DFT results

Crystal  Space group  System  Functional  Band gap of the bands used, in HSE06 with spin-orbit coupling, negative for an overlap [eV]
La1 Li2 Mg2 Sb4 Sc1  P-3m1, no. 164  temperature: 300, bands: hse06, doping: 20  r2SCAN's bands fitted to HSE06's (with spin-orbit coupling)  0.04